DFT results

[HSE06] K₃AsS₄ [Pnma, #62]: theoretical band gap = 3.31 eV
[HSE06] double perovskite LiBa₂IO₆: theoretical band gap = 4.21 eV